Calculated properties

PBEsol+SOC run on tetragonal RhNiCu (space group P4mm) finished: density of states N(E) averaged over approximately EF ± 0.2 eV = 1.391 states/eV per atom, maximum local spin moment = 0.600 μ_B, maximum absolute m_orb over all atomic sites = 0.049 μ_B
DFT-r2SCAN run on hexagonal ordered NiIn0.5Al0.5 (space group P63/mmc) finished: Ni 3d orbital occupancy per atom = 8.9, band center ε_3d − EF of occupied Ni states = -1.86 eV, In 5s orbital occupancy per atom = 1.1, band center ε_5s − EF of occupied In states = -6.35 eV, In 5p orbital occupancy per atom = 2.4, band center ε_5p − EF of occupied In states = -3.58 eV